Simulation summary

DFT-r2SCAN predicts that Cu5O8 [F-43m] (remark: doubtful) has a unit cell volume (52 atoms) of 544.5 Å³.

r2SCAN+rVV10 gives Ti4GaB2S [P-6m2] a unit-cell volume of 111.3 Å³, a number of atoms in the cell of 8 and a volume per atom of 13.91 Å³.

DFT-r2SCAN predicts that LuHf2TaO8 [I-4] has a unit cell volume of 272.0 Å³ and a number of atoms in the cell of 24.

DFT-r2SCAN predicts that Ba4In3TcO12 [Im-3m] has a unit cell volume (40 atoms) of 586.4 Å³.

DFT-PBEsol gives HfZrTi4 [Immm] a volume of the conventional unit cell (12 atoms) of 221.5 Å³.

PBE+U predicts that CoGaF5 [Cmcm] has a volume of the conventional unit cell (28 atoms) of 362.9 Å³.

DFT-PBEsol predicts that face-centered cubic W has a volume of the unit cell of 64.00 Å³, a number of atoms in the cell of 4 and a volume per atom of 16.00 Å³.

DFT-PBEsol predicts that ZrSnS2Se2 [Imm2] has a unit cell volume (24 atoms) of 591.1 Å³.

DFT-HSE06 predicts that CsI [Fm-3m] has a unit cell volume (Z = 4) of 477.9 Å³.

DFT-PBE gives hexagonal ZnTe [P63mc] a cell volume (Z = 2) of 122.7 Å³ and a volume per atom of 30.67 Å³.

DFT-PBEsol predicts that PdCuGa [I4mm] has a cell volume of 80.20 Å³ and a number of formula units Z of 2.

DFT-PBE gives Cs2InAlBrCl5 [I4mm] a unit cell volume (20 atoms) of 660.7 Å³.

SevenNet-0 (machine-learned potential) predicts that Th4CdCu [I422] has a unit-cell volume of 336.1 Å³ and a number of atoms in the cell of 12.

DFT-r2SCAN gives Ba2LaGaO5 [Pbcm] a cell volume of 585.4 Å³ and a number of formula units Z of 4.

rev-vdW-DF2 gives Pb2Se3 [R-3c] a unit cell volume (hexagonal axes) of 935.9 Å³, a number of atoms in the cell of 30 and a volume per atom of 31.20 Å³.

DFT (LDA) gives MgSc2Pt2 [P4/mbm] a cell volume of 180.8 Å³ and a number of formula units Z of 2.

DFT-PBEsol predicts that Al2GeTe [I-42d] has a unit cell volume (16 atoms) of 425.4 Å³.

r2SCAN+rVV10 predicts that Pd3AsSe [C2/m] has a volume of the unit cell (Z = 4) of 351.7 Å³.

rev-vdW-DF2 gives SnMoSeTe3 [P3m1] a unit cell volume (Z = 1) of 162.9 Å³.

r2SCAN+D3 gives BiCu3O2(SeO3)2Cl [Pmmn] a unit cell volume (30 atoms) of 436.8 Å³ and a volume per atom of 14.56 Å³.

DFT-PBEsol predicts that Cs2Zn3Cd5P2As4 [Fmm2] has a cell volume of 1572 Å³ and a number of formula units Z of 4.

revTPSS predicts that MnPd9Au2 [P4/mmm] has a cell volume (Z = 1) of 179.0 Å³.

r2SCAN+rVV10 predicts that CrSeS [P-6m2] has a volume of the conventional unit cell (Z = 2) of 111.7 Å³.

PET-OMat-S (machine-learned potential) gives Fe5Ag2Pt2Ni [Pmm2] a volume of the unit cell of 133.1 Å³ and a number of formula units Z of 1.